Computed values

- Li2GeAs2 (P21/c): r2SCAN formation energy -0.44 eV/atom
- monoclinic intermetallic Y3Pd2Ga4 (C2/m, no. 12): r2SCAN interband ε2 (3 eV) 8.2, interband ε2 (5 eV) 8.2
- Zn2GeSiN4 (P21), C on N's site, site 2a at 0.44 0.87 0.39: DD-RSH-CAM transition level above valence band (0/-1) 2.18 eV, transition level below conduction band (0/-1) 2.62 eV
- cubic Y3Sb5O12 (I-43m, no. 217): r2SCAN mean on site force constant (Y) 219 N/m, mean on site force constant (Sb) 313 N/m, mean on site force constant (O) 185 N/m
- Ag2Cr3NbS8 (P2/m): r2SCAN energy above hull 38 meV/atom, cohesive energy 4.14 eV/atom, density 4.41 g/cm³
- ZrPdGa2 (P4/mmm): r2SCAN colour CIELAB (L*) 74, colour CIELAB (a*) 4, colour CIELAB (b*) 2, colour CIELAB (C*) 5
- orthorhombic cesium mercury telluride (CsHgTe) (Immm, no. 71): r2SCAN density 6.07 g/cm³, energy above competing phases 19 meV/atom, cohesive energy 1.92 eV/atom
- tetragonal silver indium gallium selenide (Ag2InGaSe4) (I-4, no. 82), (1 1 0) surface plane, terminated by Se over AgIn, from the bulk band edges: HSE06 surface ionization energy 5.99 eV
- half-Heusler HfIrBi, electrons as charge carriers: r2SCAN with spin–orbit coupling (remark: The undoped crystal's own electrons and holes change the coefficient by 10 μV/K or more up to 10¹⁹ per cm³ at 300 K, up to 10¹⁹ at 600 K and up to 10¹⁹ at 900 K, and the second set's often at heavier doping and lower temperature too. Those values hang on the gap, and on giving electrons and holes the same relaxation time. HSE06 gives these bands no gap) highest power factor over relaxation time (300 K) 1.2 ×10¹⁰ W/(m K² s), highest power factor over relaxation time (600 K) 3.9 ×10¹⁰ W/(m K² s), highest power factor over relaxation time (900 K) 8.4 ×10¹⁰ W/(m K² s)
- orthorhombic intermetallic PtCu5Au6 (Immm, no. 71): r2SCAN reflectance (450 nm) 52 %, reflectance (550 nm) 62 %, reflectance (633 nm) 66 %, reflectance (650 nm) 67 %
- monoclinic rubidium scandium neptunium selenide (Rb2Sc2NpSe6) (C2/m, no. 12): r2SCAN+rVV10 mean Bader basin volume (Rb) 28.8 Å³, mean Bader basin volume (Sc) 10.9 Å³, mean Bader basin volume (Np) 20.0 Å³, mean Bader basin volume (Se) 36.9 Å³
- Na2RhO3 (C2/m): r2SCAN electrons per atom (filled shells, Rh 4d) 7.0, band centre from the Fermi level (filled shells, Rh 4d) -3.32 eV, electrons per atom (filled shells, O 2p) 5.0, band centre from the Fermi level (filled shells, O 2p) -3.62 eV
- Cu2Mg(PO4)2 (P1): HSE06 calculated band gap 3.95 eV
- orthorhombic intermetallic Sr3Ni2 (Cmmm, no. 65): r2SCAN site moments (Ni) 0.26 μB
- Bi3InS6 (R3m): HSE06+D3 highest vibration at Γ, without the longitudinal shift, in HSE06 291 cm⁻¹, share of the strongest infrared line in the strength of all, in HSE06 47 %, strength of the strongest infrared line in HSE06 3563 km/mol per formula unit, strength per volume of all the infrared lines in HSE06 31.86 km/mol per Å³, frequency of the strongest infrared line in HSE06 110 cm⁻¹
- orthorhombic ytterbium copper oxide (Yb2Cu2O5) (Pna21, no. 33): r2SCAN mean electron effective mass 23.00 m_e
- orthorhombic intermetallic Sr3GaAlSn2 (Imm2, no. 44): r2SCAN quadrupole coupling size (Al) 4.75 MHz, highest NQR line (Al) 1.41 MHz
- MnFeZn6 (P4/mmm): r2SCAN net magnetic moment 0.70 μB/atom
- orthorhombic intermetallic ZrTaNb14 (Cmmm, no. 65): r2SCAN calculated band gap with spin-orbit coupling 0.00 eV
- monoclinic intermetallic SrIn2Sn (P21/m, no. 11): r2SCAN states at the Fermi level per eV per atom of its element (Sr 4d) 0.29, states at the Fermi level per eV per atom of its element (In 5s) 0.063, states at the Fermi level per eV per atom of its element (In 5p) 0.24, states at the Fermi level per eV per atom of its element (Sn 5s) 0.045, states at the Fermi level per eV per atom of its element (Sn 5p) 0.16
- CaMgF4 (C2/c), at 300 K: r2SCAN frequency below which heat is carried in 100 nm grains (50%) 100 cm-1, frequency below which heat is carried in 100 nm grains (90%) 305 cm-1
- film of Td-WTe2(001) on tetragonal InGaSb2(100) [zincblende (110)]: r2SCAN+rVV10 (remark: this method failed a lab check: work of separation) work of separation 0.31 J/m²
- tetragonal cadmium zinc selenide (CdZnSe2) (I-42d, no. 122): r2SCAN+rVV10 and r2SCAN elastic constant (C11) 78.6 GPa, elastic constant (C12) 53.0 GPa, elastic constant (C13) 52.6 GPa, elastic constant (C33) 74.3 GPa, elastic constant (C44) 30.0 GPa, elastic constant (C66) 29.6 GPa
- film of cubic InSb(111)A on hexagonal WS2(0001): r2SCAN+rVV10 shortest distance across 3.33 Å